DFT results

With a photodiode's simulation (drift-diffusion, with HSE06's gap and AMSET on r²SCAN's bands), we obtain for SrSnS$_{3}$ (Pnma) (remark: for evenly absorbed light, since the calculation absorbs none) a photodiode 3 dB bandwidth of 0.90 GHz and a saturation photocurrent per unit area of 238.9 A/cm².